Simulation summary

orthorhombic TaNbAsP (Pmm2), -2% biaxial strain in the (001) plane | DFT (PBEsol) | lowest zone-centre optic mode frequency (negative when imaginary) 68.80 1/cm
tetragonal Cs4RbCuO2Te (P4/mmm) | r2SCAN meta-GGA | lowest zone-centre optic mode frequency (negative when imaginary) 28.96 1/cm
cubic Mn2CoSi (F-43m), on the lattice of Mn2RuSi | DFT (PBEsol) (remark: doubtful) | lowest zone-centre optic mode frequency (negative when imaginary) 208.2 1/cm
2H-ScCuO2 (P63/mmc), +1% uniaxial strain along [0001] | r2SCAN meta-GGA | lowest zone-centre optic mode frequency (negative when imaginary) 56.82 1/cm | average high-frequency dielectric constant 5.498 | directionally averaged long-wavelength refractive index 2.345 | Δn (ne − no) -0.181
hexagonal titanium monocarbide (TiC) (P-6m2), on the lattice of TiN | r2SCAN meta-GGA | lowest zone-centre optic mode frequency (negative when imaginary) 314.6 1/cm
tetragonal CaNi2Al (P4/mmm) | DFT (PBEsol) | lowest zone-centre optic mode frequency (negative when imaginary) 139.7 1/cm
tetragonal K2TlVSe4 (I-42m), at 1 GPa | r2SCAN meta-GGA | lowest zone-centre optic mode frequency (negative when imaginary) 43.17 1/cm | average high-frequency dielectric constant 6.138 | directionally averaged long-wavelength refractive index 2.478
HfPt2Au (I4/mmm), +0.5% biaxial strain in the (001) plane | PET-MAD-S 1.6 (machine-learned potential) | lowest zone-centre optic mode frequency (negative when imaginary) 109.2 1/cm
L12 Pt3In, +1.6% biaxial strain in the (111) plane, other dimensions held | r2SCAN meta-GGA | lowest zone-centre optic mode frequency (negative when imaginary) 86.69 1/cm
triclinic AgAuTl2Te8 (P-1) | PET-MAD-S 1.6 (machine-learned potential) | lowest zone-centre optic mode frequency (negative when imaginary) 17.45 1/cm
trigonal CaScCo2Pb2 (P-3m1) | r2SCAN meta-GGA | lowest zone-centre optic mode frequency (negative when imaginary) 79.71 1/cm
Cd3Zn3SeTe5 (P3m1), +3% uniaxial strain along [0001] | DFT (PBEsol) | lowest zone-centre optic mode frequency (negative when imaginary) 20.99 1/cm